Calculated properties

DFT-PBEsol predicts that La2Co [R-3m] has a volume of the conventional unit cell (hexagonal axes, 9 atoms) of 248.2 Å³.
DFT-r2SCAN predicts that Ti2MoAlC2 [P6_3mc] has a cell volume V of 148.6 Å³ and a number of atoms in the cell of 12.